Calculated properties

| crystal | space group | method | thermal pressure slope ∂Pth/∂T along a at 300 K [MPa/K] | compressive thermal stress along b per unit temperature rise in a fixed cell at 300 K [MPa/K] | compressive thermal stress along c per unit temperature rise in a fixed cell at 300 K [MPa/K] |
|---|---|---|---|---|---|
| rhombohedral BaAl2O(BO3)2 | R32 | r²SCAN | -0.45 | -0.45 | -0.74 |